First-principles data

Ge1 La1 Pt2 Si1 [Pmm2] by DFT-PBE -> unit cell volume (10 atoms) 194.0 Å³, volume per atom 19.40 Å³
O4 Ti1 W1 [P21/c] by DFT-PBE -> cell volume V 133.6 Å³, number of formula units Z 2
Al1 Ni5 [Cmmm] by hybrid DFT (HSE06) (remark: doubtful) -> unit cell volume (Z = 2) 134.8 Å³
As2 Fe2 P1 Sb1 [C2/m] by DFT-PBEsol -> unit-cell volume 364.8 Å³, number of atoms in the cell 24
Re4 Se5 Te3 [P1] by r2SCAN+rVV10 -> unit cell volume 277.2 Å³, number of formula units Z 1
Ag2 Al3 Cu1 [P3m1] by optB88-vdW -> conventional cell volume (6 atoms) 97.82 Å³
Cs3Cu2I5 [Pnma] by B3LYP -> volume of the conventional unit cell (Z = 4) 1976 Å³
Cs2KNaOAt2 [Immm] by hybrid DFT (HSE06) -> unit cell volume (Z = 2) 567.5 Å³
Pb1 Se2 Sn1 [R-3m] by MS2 -> cell volume V (hexagonal axes, 12 atoms) 330.9 Å³, volume per atom 27.58 Å³
Cd3 Mg1 Te4 [P-43m] by AM05 -> cell volume 275.4 Å³, number of formula units Z 1
ferric fluoride [Fd-3m] by r2SCAN+U -> unit-cell volume (Z = 16) 1113 Å³
Be1 Mo2 O4 [Fd-3m] by r2SCAN+U -> volume of the conventional unit cell 604.8 Å³, number of atoms in the cell 56
Hf2W3Mo2Zn [P4/mmm] by DFT (r2SCAN) -> cell volume V 135.4 Å³, number of atoms in the cell 8
KLa2NbO6 [C2/m] by hybrid DFT (HSE06) -> cell volume (Z = 4) 630.0 Å³
Sb2 Tl1 [P6/mmm] by PET-MAD-S 1.6 (machine-learned potential) -> cell volume 86.50 Å³, number of atoms in the cell 3
Zn3Al [Cmmm] by AM05 -> unit cell volume (8 atoms) 113.3 Å³
Sc3Ta2N6 [C2/m] by DFT (r2SCAN) -> volume of the unit cell (Z = 2) 255.9 Å³
As1 Ca1 Pd1 [P-6m2] by rMS-RPBEl -> volume of the conventional unit cell (3 atoms) 65.90 Å³
Al2 B2 Ga1 P5 [R3m] by DFT (r2SCAN) -> unit-cell volume (hexagonal axes) 506.2 Å³, number of atoms in the cell 30
Cu1 Rh1 Sc1 Zn1 [F-43m] by LAK -> conventional cell volume 248.6 Å³, number of formula units Z 4
Co1 La1 Sn6 [P4/mmm] by BEEF-vdW -> unit cell volume 220.0 Å³, number of atoms in the cell 8, volume per atom 27.50 Å³
C14H19N7 [P-1] by r2SCAN+rVV10 -> volume of the unit cell (80 atoms) 716.0 Å³
Cu3 Ni1 [I4/mmm] by DFT (LDA) -> volume of the unit cell (8 atoms) 85.11 Å³
Ga1 N1 P1 Sb1 [P3m1] by r2SCAN-L -> unit-cell volume 153.4 Å³, number of atoms in the cell 8, volume per atom 19.18 Å³